Computed values

| formula | symmetry | case | theory | shear sound speed (polycrystalline) [km s⁻¹] | elastic-constant Debye temperature T_D [K] |
|---|---|---|---|---|---|
| YZr3B8 | P6/mmm | - | PBEsol | 6.156 | 918.3 |
| InB5N6 | P31m | - | PET-MAD-S 1.6 (machine-learned potential) | 6.920 | 1184 |
| Hg3CdSeTe3 | Cm | - | PET-OMat-S+D3(BJ) (machine-learned potential) | 1.248 | 129.9 |
| ordered In0.25Al0.75Sb | R3m | - | PBEsol | 2.390 | 253.4 |
| ordered Zn0.5Cd0.5Te | P-4m2 | - | LDA | 1.788 | 192.1 |
| cristobalite-type boron phosphate | I-4 | (001) in-plane biaxial strain of +1% | PBEsol | 4.663 | 686.5 |
| ordered Zn0.25Hg0.75Se | P-43m | - | PET-OMAD-S (machine-learned potential) | 1.504 | 167.8 |
| BAlN2 | P3m1 | - | PBEsol | 6.571 | 1078 |